DFT results

According to r2SCAN, tetragonal Rh2TaGa intermetallic (I4/mmm) has a permittivity at 633 nm (ε1) of 16 and a permittivity at 633 nm (ε2) of 21.
According to r²SCAN+rVV10, hexagonal FP3Sr5 (P6_3/mcm) has a highest mode slope of 6.6 cm-1/GPa, a highest mode Gruneisen parameter of 1.19, a least Gruneisen parameter of modes from 50 cm-1 of 0.5 and a bulk modulus of 48 GPa.
At the LDA level, WGe (P213) shows a density of states within about 0.2 eV of the Fermi level of 0.606 states/eV per atom.
According to r²SCAN+SOC, cubic SrYIr4 intermetallic (F-43m) has a formation energy of -0.61 eV per atom.